Simulation summary

| crystal | space group | method | unit cell volume [Å³] | number of atoms in the cell | volume per atom [Å³] |
|---|---|---|---|---|---|
| La3ScSb5 | P63/mcm | r²SCAN+rVV10 | 514.1 | 18 | 28.56 |